zircon ScVO4, (100)-oriented surface | r2SCAN+rVV10 | surface semilocal electron affinity: 5.22 eV | surface semilocal ionisation energy: 8.24 eV
Li2TlCa4InO8 [Cmmm], (101)-oriented surface | r2SCAN+rVV10 (remark: the crystal distorts in a learned potential) | surface semilocal electron affinity: 2.63 eV | surface semilocal ionisation energy: 4.50 eV
Zn3PI2Br [Pm], (010)-oriented surface | r2SCAN+rVV10 | surface semilocal electron affinity: 3.61 eV | surface semilocal ionisation energy: 5.79 eV
Ga7BN8 [Cm], (001) surface | r2SCAN+rVV10 (remark: from the mean of two faces 0.4 eV apart) | surface semilocal electron affinity: 3.47 eV | surface semilocal ionisation energy: 6.01 eV
chalcopyrite CuGaS2 [I-42d], (110)-oriented surface | r2SCAN+rVV10 | surface semilocal electron affinity: 4.08 eV | surface semilocal ionisation energy: 5.36 eV